PET-OMat-S (machine-learned potential) gives Va$_{\mathrm{Pt}}^{0}$ (4-fold site) in tetragonal AgPt$_3$Ca$_2$Ge$_4$ [#115] (30-atom supercell, referenced to the pure elements) an E$_f$ of 1.6 eV.
r2SCAN predicts that orthorhombic AlMgSr$_3$ [#63] has a bulk modulus K of 20 GPa.
r2SCAN and HSE06 gives Gd3MnAlS7 [P63] (remark: signs depend on the cell's orientation) an e$_{14}$ of 0.01 C/m2, an e$_{15}$ of 0.02 C/m2, an e$_{31}$ of -0.07 C/m2 and an e$_{33}$ of -1.21 C/m2.
r2SCAN+U+rVV10 predicts that monoclinic Mn$_3$Br$_8$ [#15] has a V/N of 27 Å3/atom.
r2SCAN+rVV10 predicts that orthorhombic Zn$_2$SrSb$_2$ [#62] has an EFG V$_{zz}$ (Sr) of 1.96 ×10²¹ V/m², a η of the EFG at Sr of 0.76, a modulus of the strontium nuclear quadrupole coupling e²Qq/h of 14.5 MHz and a highest Sr NQR frequency of 2.30 MHz.
PBEsol gives tetragonal Ba$_3$BN$_3$ [#123] a m$_e$* of 0.36 mₑ.
r2SCAN gives tetragonal Hg$_2$Mg [#139] a first moment of the normalized magnesium partial phonon density of states of 152 cm-1 and a first moment of the normalized mercury partial phonon density of states of 59 cm-1.
r2SCAN predicts that tetragonal ZnNi$_4$Y$_2$P$_3$ [#115] has a 11 component of the elastic stiffness tensor in Voigt notation of 252 GPa, a 12 component of the elastic stiffness tensor in Voigt notation of 78.5 GPa, a 13 component of the elastic stiffness tensor in Voigt notation of 125 GPa, a 33 component of the elastic stiffness tensor in Voigt notation of 217 GPa, a 44 component of the elastic stiffness tensor in Voigt notation of 86.1 GPa and a 66 component of the elastic stiffness tensor in Voigt notation of 59.9 GPa.
r2SCAN+rVV10 with HSE06 band edges predicts that I4/mmm Ba$_2$ZrO$_4$ (110)/P$\bar{4}$m2 CdZnTe$_2$ (100) [zincblende (110)] has a band offset VBM(Ba$_2$ZrO$_4$) − VBM(CdZnTe$_2$) of -1.91 eV and a band offset CBM(Ba$_2$ZrO$_4$) − CBM(CdZnTe$_2$) of 1.17 eV.
HSE06 + SOC predicts that the InAs$_{1-x}$P$_x$ (x = 0.5)/InAs interface, (001) orientation, at the in-plane lattice constant of InP has a band offset CBM(InAs) − CBM(InAs$_{0.5}$P$_{0.5}$) of -0.243 eV, a band offset VBM(InAs$_{0.5}$P$_{0.5}$) − VBM(InAs) of -0.273 eV, a calculated E$_g$(InAs$_{0.5}$P$_{0.5}$) of 0.834 eV and a calculated E$_g$(InAs) of 0.319 eV.
r2SCAN predicts that Ba2ReO5 [Pnma] has an electron effective mass for density of states calculations of 3.5 mₑ, an effective density of states in the conduction band at room temperature of 1.6e+20 per cm³, a ΔE to next CB (same spin) of 0.10 eV, a hole mass of 2.2 mₑ, a density of states effective mass of holes of 5.6 mₑ and a valence band effective density of states N$_v$ at room temperature of 3.3e+20 per cm³.
HSE06 gives CuFeSe2 [P-42m] a calculated band gap of 1.5 eV.
AMSET without the carriers' screening of phonons (r2SCAN's bands fitted to HSE06's, with spin-orbit coupling) gives cubic AlCoFeTi [#216] (temperature: 300, bands: hse06, carriers: holes, doping: 19) a S (AMSET, p = 10¹⁹ cm⁻³, T = 300 K) of 322 μV K⁻¹, a peak thermoelectric power factor (PF) for holes calculated with AMSET at room temperature of 51.9 μW/(cm K²), an AMSET best-axis power factor S²σ at optimal hole doping at room temperature of 51.9 μW/(cm K²), an AMSET p-type PF_best/PF_worst at room temperature and the optimal doping for the best axis of 1.0 and a ZT_max (p-type, T = 300 K, κ$_{ph}$ assumed) of 0.92.
r2SCAN predicts that tetragonal CuFeHfSc [#99] has an absolute value of the spin moment μ$_S$ at the Sc site (SOC included) of 0.21 μ_B, an absolute value of the spin moment μ$_S$ at the Hf site (SOC included) of 0.20 μ_B, an absolute value of the spin moment μ$_S$ at the Fe site (SOC included) of 1.45 μ_B and a net μ$_{spin}$ (SOC) of 0.64 μB per formula unit.
r2SCAN gives orthorhombic ZrInCuSe$_3$ [#63] a 11 component of the elastic stiffness tensor in Voigt notation of 98.1 GPa, a 12 component of the elastic stiffness tensor in Voigt notation of 19.9 GPa, a 13 component of the elastic stiffness tensor in Voigt notation of 13.7 GPa, a 22 component of the elastic stiffness tensor in Voigt notation of 48.5 GPa, a 23 component of the elastic stiffness tensor in Voigt notation of 15.8 GPa and a 33 component of the elastic stiffness tensor in Voigt notation of 118 GPa.
r2SCAN+rVV10 predicts that trigonal MoNb$_2$Se$_4$Te$_2$ [#156] has an electronic density of states near the Fermi level (within about 0.4 eV) of 0.649 states/eV per atom.
r2SCAN gives the (100) surface of SrMgAu [Pnma] (ending in Sr over Mg) an outward displacement of the outermost Sr atoms relative to the slab centre of -0.06 angstrom.
r2SCAN and r2SCAN+rVV10 gives orthorhombic SiTe [#36] (remark: signs depend on the cell's orientation) an electronic EO coefficient r$_{33}$^el of 18.0 pm/V, an electronic EO coefficient r$_{23}$^el of 4.65 pm/V, an electronic EO coefficient r$_{42}$^el of 3.75 pm/V, an electronic EO coefficient r$_{51}$^el of 1.53 pm/V and an electronic EO coefficient r$_{13}$^el of 1.42 pm/V.
r2SCAN predicts that PuBO3 [P21/m] has an absolute value of the spin moment μ$_S$ at the Pu site (SOC included) of 4.28 μ_B and a net μ$_{spin}$ (SOC) of 4.85 μB per formula unit.
r2SCAN+rVV10 gives monolayer Bi$_2$Te$_3$ contacted by Cu (100) an ideal work of separation (unrelaxed) of 1.153 J/m², an interlayer distance of 2.302 angstrom, a contact work function of 4.639 eV and an E$_{vac}$(with sheet) − E$_{vac}$(without sheet) of -0.304 eV.
r2SCAN gives monoclinic PdCu$_3$O$_6$ [#10] a ħω_p of 1.92 eV, an RMS Fermi velocity of 2.54 ×10⁵ m/s, a product of electrical resistivity ρ and carrier mean free path λ of 38.6 ×10⁻¹⁶ Ω m², a smallest intraband plasma frequency of 1.14 eV, a highest plasma frequency ω$_p$ in any direction of 2.42 eV and a resistivity × MFP along the best axis of 27.7 ×10⁻¹⁶ Ω m².
HSE06 predicts that tetragonal Nb$_3$TiC$_2$N$_2$(1 0 0) [#139] (4.4 Å thin film) has a calculated band gap of 0.0 eV.
r2SCAN+U predicts that orthorhombic Ti$_2$Ni$_2$SrO$_7$ [#42] has a magnetic moment per atom of 0.0 μB/atom.
vdW-DF-cx predicts that rhombohedral Y$_3$S$_4$ [#160] has an E$_f$ of -2.1 eV per atom.